AgGe2As3 [Cc] by r2SCAN -> average phonon frequency 159 cm⁻¹, Debye temp. (from avg. phonon frequency) 305 K, widest gap in the phonon density of states 0 cm⁻¹, energy of zero-point lattice vibrations 29.6 meV atom⁻¹, specific isochoric heat capacity c_v at T = 298 K 0.295 kJ/(kg K)